DFT results

Cu1 F6 Ni1 (No. 148) was studied in r2SCAN, where its V/N equals 10.8 Å³/atom.

Ru5Rh7 (Cmmm) was studied in r2SCAN, where its V/N equals 13.6 Å³/atom.

Within r2SCAN, Sc1 Zr4 (No. 87) is found to have a V/N of 23.4 Å³/atom.

Within r2SCAN, Ba4 Cd1 (No. 139) is found to have a V/N of 55.5 Å³/atom.